{"compound": "monoclinic AgAuTeS3", "space_group": "#11", "method": "r²SCAN", "constant-volume heat capacity at 50 K [J/(mol K)]": 54.0, "constant-volume heat capacity at 100 K [J/(mol K)]": 91.8, "constant-volume heat capacity at 200 K [J/(mol K)]": 127.2, "constant-volume heat capacity at 298 K [J/(mol K)]": 138.6, "constant-volume heat capacity at 600 K [J/(mol K)]": 147.0, "constant-volume heat capacity at 1000 K [J/(mol K)]": 148.8}
{"compound": "tetragonal Sc3Pd2Hg", "space_group": "#123", "method": "PBEsol+DMFT", "linear specific heat coefficient γ [mJ/(mol K²)]": 9.336}
{"compound": "LaMgSi2", "space_group": "I41/amd", "method": "r²SCAN", "entropy of lattice vibrations at 50 K [J/(mol K)]": 8.0, "entropy of lattice vibrations at 100 K [J/(mol K)]": 32.0, "entropy of lattice vibrations at 200 K [J/(mol K)]": 79.2, "entropy of lattice vibrations at 298 K [J/(mol K)]": 113.6, "entropy of lattice vibrations at 600 K [J/(mol K)]": 179.6, "entropy of lattice vibrations at 1000 K [J/(mol K)]": 229.6}
{"compound": "monoclinic ordered AuIn0.75Ga0.25", "space_group": "#13", "method": "r²SCAN", "E_hull [meV/atom]": 49, "energy of cohesion [eV per atom]": 3.18, "density of states at the Fermi level [per eV per atom]": 0.31, "γ_band [mJ/(mol K²)]": 1.48, "volumetric mass density [g cm⁻³]": 11.92, "formation energy E_f calculated with spin–orbit coupling (SOC) [eV per atom]": -0.216}